Computed values

Task: estimate the r2SCAN result for ScF3 (R-3c).
Answer: ΔE_hull 0.0 meV/atom, cohesive energy Ec 5.92 eV/atom and crystallographic density Dx 2.64 g/cm^3
When it is measured, the density is 2.62 g/cm³. When ScF3 (Pm-3m) is measured, the cohesive energy is 5.86 eV per atom (heats of formation).

Task: estimate the r2SCAN result for RbHg₂GaF₈ (P1̄).
Answer: ΔE_hull 57 meV/atom, cohesive energy Ec 3.22 eV/atom, crystallographic density Dx 6.62 g/cm^3 and ΔHf (incl. SOC) -2.252 eV/atom

Q: What does r²SCAN+rVV10 give for CrSeS (P6̄m2)?
A: The ΔE_hull is 214 meV/atom, the cohesive energy Ec is 3.78 eV/atom and the crystallographic density Dx is 4.85 g/cm^3.

Q: What does r2SCAN give for InZrF₅ (C2/c)?
A: The ΔE_hull is 75 meV/atom, the cohesive energy Ec is 5.14 eV/atom and the crystallographic density Dx is 3.88 g/cm^3.

Q: What does r²SCAN+rVV10 give for KTbSiS₄ (P2₁) (remark: 4f levels left out)?
A: The ΔE_hull is 0.0 meV/atom and the crystallographic density Dx is 3.48 g/cm^3.

Q: What does r²SCAN+rVV10 give for Cs₂Np₂VSe₆ (C2/m)?
A: The ΔE_hull is 39 meV/atom, the cohesive energy Ec is 4.49 eV/atom, the crystallographic density Dx is 5.85 g/cm^3 and the ΔHf (incl. SOC) is -1.523 eV/atom.

Task: estimate the r2SCAN result for Li₂PbGeSe₄ (I4̄2m).
Answer: ΔE_hull 0.0 meV/atom, cohesive energy Ec 3.35 eV/atom, crystallographic density Dx 5.27 g/cm^3 and ΔHf (incl. SOC) -0.819 eV/atom

Task: estimate the r²SCAN+U result for Li₂AgUBr₈ (P1̄).
Answer: ΔE_hull 42 meV/atom and crystallographic density Dx 4.32 g/cm^3

Q: What does r2SCAN give for LiScIrSb (F-43m)?
A: The ΔE_hull is 37 meV/atom, the cohesive energy Ec is 4.70 eV/atom, the crystallographic density Dx is 9.20 g/cm^3 and the ΔHf (incl. SOC) is -0.870 eV/atom.

Task: estimate the r2SCAN result for Li₂PbTeO₆ (Pnn2).
Answer: ΔE_hull 0.0 meV/atom, cohesive energy Ec 4.00 eV/atom, crystallographic density Dx 6.39 g/cm^3 and ΔHf (incl. SOC) -1.437 eV/atom

Q: What does r2SCAN give for Rb₂SiTe₃O₁₂ (R3̄m)?
A: The ΔE_hull is 0.0 meV/atom, the cohesive energy Ec is 4.21 eV/atom, the crystallographic density Dx is 5.34 g/cm^3 and the ΔHf (incl. SOC) is -1.584 eV/atom.

Task: estimate the r²SCAN+rVV10 result for C₁₀H₁₀F₆N₂Ti (Ibam).
Answer: ΔE_hull 176 meV/atom, cohesive energy Ec 5.07 eV/atom and crystallographic density Dx 2.00 g/cm^3

Task: estimate the r2SCAN result for Nd₃FeGaSe₇ (P6₃) (remark: 4f levels left out).
Answer: ΔE_hull 4 meV/atom, crystallographic density Dx 6.16 g/cm^3 and net magnetic moment excluding 4f moments 0.00 μB per formula unit

Task: estimate the r²SCAN+rVV10 result for RaErAgTe₃ (Cmcm) (remark: 4f levels left out).
Answer: ΔE_hull 0.0 meV/atom, crystallographic density Dx 7.49 g/cm^3 and ΔHf (incl. SOC) -1.427 eV/atom

Task: estimate the r²SCAN+rVV10 result for C3H9SBr (P21/m).
Answer: ΔE_hull 6 meV/atom, cohesive energy Ec 3.70 eV/atom and crystallographic density Dx 1.81 g/cm^3

Q: What does r²SCAN+U give for La₂Mo₂O₇ (I4₁/a)?
A: The ΔE_hull is 0.0 meV/atom and the crystallographic density Dx is 6.44 g/cm^3.

Q: What does r²SCAN+U give for Ba₂Fe₃O₈ (P1̄)?
A: The ΔE_hull is 54 meV/atom and the crystallographic density Dx is 5.18 g/cm^3.

Task: estimate the r²SCAN+rVV10 result for C₁₂H₁₅NO (P2₁).
Answer: ΔE_hull 173 meV/atom, cohesive energy Ec 4.76 eV/atom and crystallographic density Dx 1.29 g/cm^3

Task: estimate the r²SCAN+U result for Gd₂CrSbO₇ (Imma).
Answer: ΔE_hull 0.0 meV/atom, crystallographic density Dx 7.35 g/cm^3 and ΔHf (incl. SOC) -2.904 eV/atom

Task: estimate the r²SCAN+rVV10 result for NbOCl₃ (P4₂/mnm).
Answer: ΔE_hull 5 meV/atom, cohesive energy Ec 4.69 eV/atom and crystallographic density Dx 3.17 g/cm^3
Experimentally, it has a density of 3.05 g/cm³.

Task: estimate the r²SCAN+rVV10 result for C₆H₄BrNO₂ (P2₁/c).
Answer: ΔE_hull 286 meV/atom, cohesive energy Ec 5.09 eV/atom and crystallographic density Dx 2.19 g/cm^3

Task: estimate the r²SCAN+rVV10 result for Cs₂SnI₃Cl (Immm).
Answer: ΔE_hull 31 meV/atom, cohesive energy Ec 2.94 eV/atom, crystallographic density Dx 4.09 g/cm^3 and ΔHf (incl. SOC) -1.395 eV/atom

Q: What does r2SCAN give for La₂Sc (C2/m)?
A: The ΔE_hull is 51 meV/atom, the cohesive energy Ec is 3.91 eV/atom and the crystallographic density Dx is 5.28 g/cm^3.

Task: estimate the r²SCAN+rVV10 result for ThHBr₂ (R3m).
Answer: ΔE_hull 67 meV/atom, cohesive energy Ec 4.30 eV/atom, crystallographic density Dx 6.71 g/cm^3 and ΔHf (incl. SOC) -1.376 eV/atom

Task: estimate the r²SCAN+rVV10 result for RbSbH2Br8 (P-1).
Answer: ΔE_hull 35 meV/atom, cohesive energy Ec 2.34 eV/atom, crystallographic density Dx 3.72 g/cm^3 and ΔHf (incl. SOC) -0.654 eV/atom

Q: What does r²SCAN+rVV10 give for AgH2Cl4 (P-1)?
A: The ΔE_hull is 21 meV/atom, the cohesive energy Ec is 2.46 eV/atom and the crystallographic density Dx is 2.87 g/cm^3.

Task: estimate the r²SCAN+rVV10 result for Tl₂BaCeCl₈ (Pmmm).
Answer: ΔE_hull 62 meV/atom, cohesive energy Ec 3.91 eV/atom, crystallographic density Dx 4.48 g/cm^3 and ΔHf (incl. SOC) -2.063 eV/atom

Q: What does r2SCAN give for LiHgPuO₅ (C2/c)?
A: The ΔE_hull is 28 meV/atom, the cohesive energy Ec is 4.30 eV/atom, the crystallographic density Dx is 7.54 g/cm^3 and the ΔHf (incl. SOC) is -1.934 eV/atom.

Q: What does r²SCAN+rVV10 give for Ge3Se2I2 (C2/m)?
A: The ΔE_hull is 61 meV/atom, the cohesive energy Ec is 3.14 eV/atom, the crystallographic density Dx is 5.22 g/cm^3 and the ΔHf (incl. SOC) is -0.202 eV/atom.

Task: estimate the r²SCAN+rVV10 result for AsCl₃ (P2₁2₁2₁).
Answer: ΔE_hull 0.0 meV/atom, cohesive energy Ec 2.65 eV/atom and crystallographic density Dx 2.75 g/cm^3

Q: What does r2SCAN give for Cs₄NaNp₃O₁₂ (Immm)?
A: The ΔE_hull is 11 meV/atom, the cohesive energy Ec is 5.22 eV/atom, the crystallographic density Dx is 6.92 g/cm^3 and the ΔHf (incl. SOC) is -2.701 eV/atom.

Q: What does r²SCAN+rVV10 give for C₁₁H₁₁N₃O₆S (Cc)?
A: The ΔE_hull is 305 meV/atom, the cohesive energy Ec is 4.85 eV/atom and the crystallographic density Dx is 1.64 g/cm^3.